{"compound": "Ca4P6O19", "space_group": "P-1", "system": "Na on Ca's site, site 2i at 0.19 0.01 0.63", "method": "r2SCAN with HSE06 band edges", "remark": "further charges may be stable", "ZPL (e⁻ capture at q = 0) [eV]": 5.45, "lattice relaxation energy for electron capture by the 0 charge state [eV]": 1.96, "mean phonon energy of the q → q − 1 electron-capture transition with q = 0 [meV]": 80, "lower-bound estimate of the Huang–Rhys parameter S for electron trapping in charge state 0": 24.4, "classical electron capture barrier for charge state 0 [eV]": 1.57, "luminescence band maximum for radiative capture of an electron by the defect with charge 0 [eV]": 3.50}
{"compound": "monoclinic BaPt2Ga2", "space_group": "P21/c", "system": "(110) facet, terminated by Ba over BaGa", "method": "r²SCAN", "Ba surface-atom displacement along the outward normal, referenced to the slab center [Å]": -0.07}
{"compound": "Mg3IrAu2", "space_group": "P4/mmm", "method": "rMS-RPBEl", "E_f [eV/atom]": -0.50}
{"compound": "half-Heusler ThNiSn", "system": "free carriers (electrons)", "method": "HSE06 + spin-orbit coupling", "thermoelectric power at 600 K and a carrier density of 1e+18 cm⁻³ [μV/K]": -37, "thermoelectric power at 600 K and a carrier density of 1e+19 cm⁻³ [μV/K]": -164, "thermoelectric power at 600 K and a carrier density of 1e+20 cm⁻³ [μV/K]": -226, "thermoelectric power at 600 K and a carrier density of 1e+21 cm⁻³ [μV/K]": -78}
{"compound": "tetragonal BaSc3S4", "space_group": "I4/mmm", "system": "spin polarization neglected", "method": "r²SCAN", "volume per atom [A^3/atom]": 21.5}
{"compound": "orthorhombic CuScHfS4", "space_group": "Imma", "system": "free carriers (electrons)", "method": "r2SCAN + spin-orbit coupling", "remark": "The undoped crystal's own electrons and holes change the coefficient by 10 μV/K or more up to 10¹⁸ per cm³ at 300 K, up to 10¹⁹ at 600 K and up to 10¹⁹ at 900 K, and the second set's often at heavier doping and lower temperature too. Those values hang on the gap, and on giving electrons and holes the same relaxation time. r2SCAN usually makes a gap too narrow. HSE06 gives these bands a gap of 0.89 eV", "thermoelectric power at 600 K and a carrier density of 1e+18 cm⁻³ [μV/K]": -78, "thermoelectric power at 600 K and a carrier density of 1e+19 cm⁻³ [μV/K]": -165, "thermoelectric power at 600 K and a carrier density of 1e+20 cm⁻³ [μV/K]": -88}
{"compound": "monoclinic Sr2Ru3O10 (100) on top of tetragonal CuAl2 (211)", "method": "r2SCAN+rVV10", "interfacial work of separation [J/m2]": 3.16, "minimum distance across the interface d_min [Å]": 1.73, "contact potential difference Φ(Sr2Ru3O10) − Φ(CuAl2) [eV]": -0.09}
{"compound": "Sr3In2P4", "space_group": "Pnnm", "system": "(010) surface, ending in Sr over P", "method": "r2SCAN+rVV10", "Sr surface-atom displacement along the outward normal, referenced to the slab center [Å]": -0.22}
{"compound": "orthorhombic La3Pt2Zn2Ge4", "space_group": "Immm", "method": "r²SCAN", "imaginary part of the interband dielectric function at 3 eV": 15, "imaginary part of the interband dielectric function at 5 eV": 9.4}
{"compound": "hexagonal Ta6NiAl2", "space_group": "P-62m", "method": "r²SCAN", "L*": 79, "CIE 1976 a* coordinate": -1, "b* value": 2, "chroma (C*ab)": 3}
{"compound": "orthorhombic MnCr2TeO8", "space_group": "Cmmm", "method": "HSE06", "ε_inf": 5.61, "refr. index": 2.37, "n_max − n_min": 0.297, "optical reflectivity at photon energies below Eg": 0.165, "electronic polarizability volume [Å³ per formula unit]": 17.6}
{"compound": "hexagonal PbSb", "space_group": "P63/mmc", "method": "r²SCAN", "calculated band gap [eV]": 0.00, "lab value": "PbSb (phase not stated): band gap 0 eV (a metal, no gap)"}
{"compound": "RhSbS", "space_group": "P213", "system": "electrons", "method": "r2SCAN + spin-orbit coupling", "remark": "The undoped crystal's own electrons and holes change the coefficient by 10 μV/K or more up to 10¹⁹ per cm³ at 900 K, and the second set's often at heavier doping and lower temperature too. Those values hang on the gap, and on giving electrons and holes the same relaxation time. r2SCAN usually makes a gap too narrow. HSE06 gives these bands a gap of 1.43 eV", "thermoelectric power at 900 K and a carrier density of 1e+18 cm⁻³ [μV/K]": -57, "thermoelectric power at 900 K and a carrier density of 1e+19 cm⁻³ [μV/K]": -594, "thermoelectric power at 900 K and a carrier density of 1e+20 cm⁻³ [μV/K]": -427, "thermoelectric power at 900 K and a carrier density of 1e+21 cm⁻³ [μV/K]": -229}
{"compound": "tetragonal Zr2FeIn", "space_group": "P4/mmm", "method": "r²SCAN", "Js [T]": 0.14, "spin polarization P at the Fermi energy [%]": 32}
{"compound": "Be2HgZnTe4", "space_group": "P3m1", "method": "HISS+SOC", "softest optical mode frequency at q = 0 (negative if unstable) [cm-1]": 27.88}
{"compound": "cubic K3FeF6", "space_group": "Fm-3m", "method": "HSE06", "highest Fe on-site moment magnitude within atom-centered spheres [μ_B]": 4.12}